{"formula": "(001)-oriented Ge3Si surface", "sg": "P21/m", "case": "H-terminated 13.0 Å slab", "xc": "SG4", "remark": "doubtful: it includes the strain energy of another functional's geometry", "surface energy referenced to the bulk and molecular H2 [J m⁻²]": 0.334}